r2SCAN+rVV10 predicts that YAgTe2 [R-3m] has a volume of 29 Å³/atom.
SevenNet-0 (machine-learned potential) gives Hg₂ZnSe₃ [No. 156] a volume of 28 Å³/atom.